Calculated properties

Hf2Ni5Ir (Pbam) by DFT-r2SCAN → total spin mag. moment incl. SO coupling 0.27 μB per formula unit
Ir3O12Sr4Zn (#2) by DFT-r2SCAN → total spin mag. moment incl. SO coupling 4.18 μB per formula unit
Ba6Bi2AsS (P21/c) by r²SCAN+rVV10 → total spin mag. moment incl. SO coupling 0.96 μB per formula unit
AuN2Ni6Zn (#225) by DFT-r2SCAN → total spin mag. moment incl. SO coupling 0.29 μB per formula unit